Calculated properties

Formula & Space group & System & Functional & Remark & Result \\
\hline
monoclinic Al₂CdSe₂S₂ & C2, monoclinic & - & r²SCAN + spin-orbit coupling & - & valence-band spin-splitting energy 16 meV; VB spin-splitting coefficient α 0.17 eV Å; spin splitting of the conduction band 0.00 meV; SOC-induced spin-splitting parameter α (conduction band) 0.10 eV Å \\
hexagonal Gd₃RbF₁₀ & P6₃mc, hexagonal & at T = 300 K & r²SCAN & - & frequency at which the normalised accumulated lattice thermal conductivity for 100 nm crystallites reaches 50% 41 1/cm; frequency at which the normalised accumulated lattice thermal conductivity for 100 nm crystallites reaches 90% 102 1/cm \\
monoclinic YSb₃S₆ & P2₁/m, monoclinic & - & r²SCAN+rVV10 & - & atomic volume 24 Å³ per atom \\
monoclinic Ga₆AgPd₂ & C2/m, monoclinic & - & r²SCAN & - & single-crystal elastic constant C44 22.4 GPa; single-crystal elastic constant C55 44.9 GPa; single-crystal elastic constant C66 49.2 GPa; single-crystal elastic constant C15 -49.1 GPa; single-crystal elastic constant C25 -5.1 GPa; single-crystal elastic constant C35 -27.7 GPa \\
orthorhombic Hf₂MgYN₄ & Imma, orthorhombic & (110) surface plane & r²SCAN & - & surface energy 1.3 J m-2 \\
SrYCuTe2Se & Cmcm & electrons & r²SCAN + spin-orbit coupling & The undoped crystal's own electrons and holes change the coefficient by 10 μV/K or more up to 10¹⁸ per cm³ at 900 K, and the second set's often at heavier doping and lower temperature too. Those values hang on the gap, and on giving electrons and holes the same relaxation time. r2SCAN usually makes a gap too narrow. HSE06 gives these bands a gap of 1.10 eV & 600 K Seebeck coefficient when doped to 1e+18 carriers per cubic centimeter -507 uV/K; 600 K Seebeck coefficient when doped to 1e+19 carriers per cubic centimeter -312 uV/K; 600 K Seebeck coefficient when doped to 1e+20 carriers per cubic centimeter -136 uV/K \\
interface of BaSnO₃ with BaSn₀.₇₅Ti₀.₂₅O₃, pseudomorphic on BaSnO₃(001) & - & - & a dielectric-dependent hybrid + spin-orbit coupling & - & VBM of BaSnO₃ relative to BaSn₀.₇₅Ti₀.₂₅O₃ -0.181 eV; calculated energy gap of BaSnO₃ 3.031 eV; calculated energy gap of BaSn₀.₇₅Ti₀.₂₅O₃ 4.171 eV \\
triclinic Zn₄MgS₄Te & P1, triclinic & - & PBEsol & - & average high-frequency dielectric constant 6.268; orientationally averaged refractive index in the long-wavelength limit 2.504 \\